Calculated properties

Q: What does DFT-r2SCAN give for Y3O2 (Immm)?
A: The unit-cell volume is 176.1 Å³, the number of atoms in the cell is 10 and the volume per atom is 17.61 Å³.

Task: estimate the DFT-r2SCAN result for LiSr2Be2AlO6 (P-3m1).
Answer: unit-cell volume (12 atoms) 129.2 Å³

Q: What does SG4 give for AgCuPdSn (Pmmm)?
A: The unit-cell volume (Z = 1) is 63.35 Å³ and the volume per atom is 15.84 Å³.

Task: estimate the DFT-r2SCAN result for ThNF (R-3m).
Answer: unit-cell volume (hexagonal axes, 18 atoms) 282.7 Å³

Task: estimate the PET-OMAD-S (machine-learned potential) result for Mg2Cd4SeS4Te (Cm).
Answer: unit-cell volume (24 atoms) 625.9 Å³ and volume per atom 26.08 Å³

Task: estimate the DFT-r2SCAN result for Hf3SiO8 (I-42m).
Answer: unit-cell volume (Z = 2) 253.4 Å³ and volume per atom 10.56 Å³

Task: estimate the DFT-PBEsol result for V3SnC2 (P63/mmc).
Answer: unit-cell volume (Z = 2) 139.0 Å³ and volume per atom 11.59 Å³

Task: estimate the PET-OMat-S (machine-learned potential) result for FeIr3 (P4/mmm).
Answer: unit-cell volume 55.65 Å³, number of atoms in the cell 4 and volume per atom 13.91 Å³

Q: What does r2SCAN+rVV10 give for C13H9IN2O6 (P-1)?
A: The unit-cell volume (62 atoms) is 651.0 Å³ and the volume per atom is 10.50 Å³.

Q: What does DFT-PBEsol give for Rb2LiInF6 (Fm-3m)?
A: The unit-cell volume (40 atoms) is 589.9 Å³.

Task: estimate the DFT-r2SCAN result for NbPt2Sn2 (R3m).
Answer: unit-cell volume (hexagonal axes, 15 atoms) 355.7 Å³

Q: What does DFT-HSE06 give for Ti6Zn2C (P4/mmm)?
A: The unit-cell volume (Z = 1) is 135.7 Å³.

Q: What does r2SCAN+U give for Bi2CoPd3O8 (P-1)?
A: The unit-cell volume (14 atoms) is 171.1 Å³ and the volume per atom is 12.22 Å³.

Task: estimate the r2SCAN+rVV10 result for Cs2YSb4O12F (R-3).
Answer: unit-cell volume (hexagonal axes, 60 atoms) 1003 Å³

Q: What does DFT-r2SCAN give for HfTi2O3N2 (Cmcm)?
A: The unit-cell volume is 394.6 Å³ and the number of atoms in the cell is 32.

Task: estimate the DFT-r2SCAN result for ordered TlI1.5Br0.5 (I4mm).
Answer: unit-cell volume (12 atoms) 509.2 Å³ and volume per atom 42.43 Å³